Simulation summary

DFT-r2SCAN run on cubic NiBiSe in P2_13 finished: optical absorption per unit volume of a small spherical particle in water between 400 and 700 nm = 12 μm²/μm³, optical absorption per unit volume of a small spherical particle in water between 700 and 1350 nm = 4.3 μm²/μm³
DFT-r2SCAN run on hexagonal InZnTi4O2 in P-6m2 finished: optical absorption per unit volume of a small spherical particle in water between 400 and 700 nm = 18 μm²/μm³, optical absorption per unit volume of a small spherical particle in water between 700 and 1350 nm = 4.7 μm²/μm³
DFT-r2SCAN run on hexagonal TiThSi3 in P6_3/mmc finished: optical absorption per unit volume of a small spherical particle in water between 400 and 700 nm = 11 μm²/μm³, optical absorption per unit volume of a small spherical particle in water between 700 and 1350 nm = 4.4 μm²/μm³
DFT-r2SCAN run on Sc6Sn2ON in Fm-3m finished: optical absorption per unit volume of a small spherical particle in water between 400 and 700 nm = 18 μm²/μm³, optical absorption per unit volume of a small spherical particle in water between 700 and 1350 nm = 6.8 μm²/μm³
DFT-r2SCAN run on Ca2CuP in Amm2 finished: optical absorption per unit volume of a small spherical particle in water between 400 and 700 nm = 16 μm²/μm³, optical absorption per unit volume of a small spherical particle in water between 700 and 1350 nm = 6.5 μm²/μm³
DFT-r2SCAN run on monoclinic Zn2Ag in Cm finished: optical absorption per unit volume of a small spherical particle in water between 400 and 700 nm = 12 μm²/μm³, optical absorption per unit volume of a small spherical particle in water between 700 and 1350 nm = 2.5 μm²/μm³
DFT-r2SCAN run on orthorhombic NiTmGe2 in Cmcm finished: optical absorption per unit volume of a small spherical particle in water between 400 and 700 nm = 15 μm²/μm³, optical absorption per unit volume of a small spherical particle in water between 700 and 1350 nm = 6.8 μm²/μm³
r²SCAN+rVV10 run on tetragonal Y3Se4 in I4/mmm finished: optical absorption per unit volume of a small spherical particle in water between 400 and 700 nm = 6.0 μm²/μm³, optical absorption per unit volume of a small spherical particle in water between 700 and 1350 nm = 19 μm²/μm³
DFT-r2SCAN run on cubic Fe4HfSb in F-43m finished: optical absorption per unit volume of a small spherical particle in water between 400 and 700 nm = 11 μm²/μm³, optical absorption per unit volume of a small spherical particle in water between 700 and 1350 nm = 3.1 μm²/μm³
DFT-r2SCAN run on tetragonal Pt5Mg4Y in P4/mmm finished: optical absorption per unit volume of a small spherical particle in water between 400 and 700 nm = 24 μm²/μm³, optical absorption per unit volume of a small spherical particle in water between 700 and 1350 nm = 3.7 μm²/μm³
DFT-r2SCAN run on hexagonal InZnNb4C2 in P-6m2 finished: optical absorption per unit volume of a small spherical particle in water between 400 and 700 nm = 12 μm²/μm³, optical absorption per unit volume of a small spherical particle in water between 700 and 1350 nm = 5.0 μm²/μm³
DFT-r2SCAN run on Heusler InCu2Pr finished: optical absorption per unit volume of a small spherical particle in water between 400 and 700 nm = 15 μm²/μm³, optical absorption per unit volume of a small spherical particle in water between 700 and 1350 nm = 6.7 μm²/μm³
DFT-r2SCAN run on tetragonal Ga4IrCo3 in I4/mmm finished: optical absorption per unit volume of a small spherical particle in water between 400 and 700 nm = 17 μm²/μm³, optical absorption per unit volume of a small spherical particle in water between 700 and 1350 nm = 6.1 μm²/μm³
DFT-r2SCAN run on orthorhombic MnTbSi in Pnma finished: optical absorption per unit volume of a small spherical particle in water between 400 and 700 nm = 16 μm²/μm³, optical absorption per unit volume of a small spherical particle in water between 700 and 1350 nm = 5.5 μm²/μm³
DFT-r2SCAN run on Hf4Ru5In in P4/mmm finished: optical absorption per unit volume of a small spherical particle in water between 400 and 700 nm = 9.5 μm²/μm³, optical absorption per unit volume of a small spherical particle in water between 700 and 1350 nm = 4.0 μm²/μm³
DFT-r2SCAN run on tetragonal Au4Mg3 in I4/mmm finished: optical absorption per unit volume of a small spherical particle in water between 400 and 700 nm = 13 μm²/μm³, optical absorption per unit volume of a small spherical particle in water between 700 and 1350 nm = 2.0 μm²/μm³
DFT-r2SCAN run on cubic Ga4Ni4Eu3 in I-43m finished: optical absorption per unit volume of a small spherical particle in water between 400 and 700 nm = 20 μm²/μm³, optical absorption per unit volume of a small spherical particle in water between 700 and 1350 nm = 8.1 μm²/μm³
DFT-r2SCAN run on trigonal ordered SrNi2Ge0.5Si0.5 in P-3m1 finished: optical absorption per unit volume of a small spherical particle in water between 400 and 700 nm = 27 μm²/μm³, optical absorption per unit volume of a small spherical particle in water between 700 and 1350 nm = 6.6 μm²/μm³
DFT-r2SCAN run on tetragonal Rh5ZrMg4 in P4/mmm finished: optical absorption per unit volume of a small spherical particle in water between 400 and 700 nm = 21 μm²/μm³, optical absorption per unit volume of a small spherical particle in water between 700 and 1350 nm = 6.4 μm²/μm³
DFT-r2SCAN run on LaGaAl2 in Amm2 finished: optical absorption per unit volume of a small spherical particle in water between 400 and 700 nm = 13 μm²/μm³, optical absorption per unit volume of a small spherical particle in water between 700 and 1350 nm = 3.4 μm²/μm³
DFT-r2SCAN run on tetragonal Pt3Mg5 in I4/mcm finished: optical absorption per unit volume of a small spherical particle in water between 400 and 700 nm = 23 μm²/μm³, optical absorption per unit volume of a small spherical particle in water between 700 and 1350 nm = 3.7 μm²/μm³
DFT-r2SCAN run on orthorhombic AlRuNiSc in Pmmm finished: optical absorption per unit volume of a small spherical particle in water between 400 and 700 nm = 17 μm²/μm³, optical absorption per unit volume of a small spherical particle in water between 700 and 1350 nm = 4.3 μm²/μm³
DFT-r2SCAN run on La4Ni3Pd in Pmm2 finished: optical absorption per unit volume of a small spherical particle in water between 400 and 700 nm = 16 μm²/μm³, optical absorption per unit volume of a small spherical particle in water between 700 and 1350 nm = 5.7 μm²/μm³
DFT-r2SCAN run on tetragonal AlNbZr in I4/mmm finished: optical absorption per unit volume of a small spherical particle in water between 400 and 700 nm = 14 μm²/μm³, optical absorption per unit volume of a small spherical particle in water between 700 and 1350 nm = 5.7 μm²/μm³